Calculated properties

DFT-r2SCAN predicts that La2PtGa8 (P4/mmm) has an energy above hull of 157 meV/atom, a cohesive energy of 3.85 eV/atom, a states at Fermi level of 0.35 per eV per atom, an unenhanced Sommerfeld coefficient of 9.0 mJ/(mol K²), a density of 7.56 g/cm³ and a formation energy with spin-orbit coupling of -0.553 eV/atom.
DFT-r2SCAN predicts that Ta5HfC4 (C2/m) has an energy above hull of 107 meV/atom, a cohesive energy of 8.34 eV/atom, a states at Fermi level of 0.27 per eV per atom, an unenhanced Sommerfeld coefficient of 6.4 mJ/(mol K²), a density of 14.31 g/cm³ and a formation energy with spin-orbit coupling of -0.692 eV/atom.
DFT-r2SCAN predicts that PdSc2 (Pnma) has an energy above hull of 16 meV/atom, a cohesive energy of 4.70 eV/atom, a states at Fermi level of 1.07 per eV per atom, an unenhanced Sommerfeld coefficient of 7.59 mJ/(mol K²) and a density of 5.31 g/cm³.
DFT-r2SCAN predicts that Ni4SnAs3 (Imm2) has an energy above hull of 11 meV/atom, a cohesive energy of 4.09 eV/atom, a states at Fermi level of 0.41 per eV per atom, an unenhanced Sommerfeld coefficient of 7.76 mJ/(mol K²), a density of 8.16 g/cm³ and a formation energy with spin-orbit coupling of -0.280 eV/atom.
DFT-r2SCAN predicts that NiSc3Si3 (C2/m) has an energy above hull of 0.0 meV/atom, a cohesive energy of 5.28 eV/atom, a states at Fermi level of 0.47 per eV per atom, an unenhanced Sommerfeld coefficient of 7.70 mJ/(mol K²) and a density of 3.95 g/cm³.
DFT-r2SCAN predicts that Ru5VNb6 (Cmmm) has an energy above hull of 34 meV/atom, a cohesive energy of 6.50 eV/atom, a states at Fermi level of 0.81 per eV per atom, an unenhanced Sommerfeld coefficient of 22.9 mJ/(mol K²) and a density of 9.83 g/cm³.
DFT-r2SCAN predicts that Sn4AlPd3La2 (P-4m2) has an energy above hull of 71 meV/atom, a cohesive energy of 4.47 eV/atom, a states at Fermi level of 0.36 per eV per atom, an unenhanced Sommerfeld coefficient of 8.5 mJ/(mol K²), a density of 7.97 g/cm³ and a formation energy with spin-orbit coupling of -0.792 eV/atom.
DFT-r2SCAN predicts that PdMn2S4 (Fd-3m) has an energy above hull of 48 meV/atom, a cohesive energy of 3.94 eV/atom, a states at Fermi level of 0.32 per eV per atom, an unenhanced Sommerfeld coefficient of 5.32 mJ/(mol K²) and a density of 4.60 g/cm³.
DFT-r2SCAN gives YZrRuIr (F-43m) an energy above hull of 77 meV/atom, a cohesive energy of 6.52 eV/atom, a states at Fermi level of 0.32 per eV per atom, an unenhanced Sommerfeld coefficient of 3.00 mJ/(mol K²), a density of 10.6 g/cm³ and a formation energy with spin-orbit coupling of -0.708 eV/atom.
DFT-r2SCAN gives FeMn7 (Fm-3m) an energy above hull of 59 meV/atom, a cohesive energy of 3.35 eV/atom, a states at Fermi level of 0.68 per eV per atom, an unenhanced Sommerfeld coefficient of 12.80 mJ/(mol K²) and a density of 6.79 g/cm³.
DFT-r2SCAN gives Al2Mn (Cmmm) an energy above hull of 11 meV/atom, a cohesive energy of 3.72 eV/atom, a states at Fermi level of 0.31 per eV per atom, an unenhanced Sommerfeld coefficient of 2.19 mJ/(mol K²) and a density of 4.21 g/cm³.
DFT-r2SCAN predicts that Zn3Ni3Ge (R-3m) has an energy above hull of 52 meV/atom, a cohesive energy of 3.37 eV/atom, a states at Fermi level of 0.43 per eV per atom, an unenhanced Sommerfeld coefficient of 7.07 mJ/(mol K²) and a density of 8.14 g/cm³.